Computed values

- monoclinic Sn4AgAuNi2 (space group No. 12): HSE06 calculated band gap 0.00 eV
- triclinic SrSiO3 (space group No. 2), at 300 K: r2SCAN 50% thermal conductivity accumulation frequency at 100 nm grain size 54 cm-1, 90% thermal conductivity accumulation frequency at 100 nm grain size 171 cm-1
- MnGa(001) grown on CaF2(111): r²SCAN+rVV10 (remark: this method failed a lab check: work of separation) separation work 0.46 J/m²
- Al4CON2 (space group I-42m): r2SCAN F_vib including zero-point energy at 50 K 94 meV per atom, F_vib including zero-point energy at 100 K 93 meV per atom, F_vib including zero-point energy at 200 K 90 meV per atom, F_vib including zero-point energy at 298 K 81 meV per atom, F_vib including zero-point energy at 600 K 25 meV per atom, F_vib including zero-point energy at 1000 K -102 meV per atom
- tetragonal CuNiHfSi2 (space group No. 119): PBEsol + SOC electrical resistivity along the a axis at 300 K 12 uOhm cm, ρ_c(300 K) 12 uOhm cm
- trigonal MgSbAsO6 (space group No. 163): r2SCAN mean on-site interatomic force constant (IFC) for Mg 105 N/m, mean on-site interatomic force constant (IFC) for Sb 646 N/m, mean on-site interatomic force constant (IFC) for As 585 N/m, mean on-site interatomic force constant (IFC) for O 269 N/m
- triclinic C24H34N2O10 (space group No. 2): r²SCAN+rVV10 nearest-neighbour bond length d(H–O) 1.03 Å, nearest-neighbour bond length d(H–N) 1.04 Å, nearest-neighbour bond length d(C–H) 1.08 Å, nearest-neighbour bond length d(C–O) 1.22 Å, nearest-neighbour bond length d(C–N) 1.34 Å
- Ti6PdPt (space group Pm-3): r2SCAN enthalpy of formation -0.52 eV atom⁻¹